DFT results

Calculations on the gallium hafnium selenide Ga4HfSe6 in R-3m, rhombohedral with Meep, on r²SCAN+D4 with the gap of HSE06 yield an extinction ratio of the wire-grid polariser at a wavelength of 248 nm of 50.1 dB and a pass-axis transmittance of the wire grid at 248 nm of 29 %.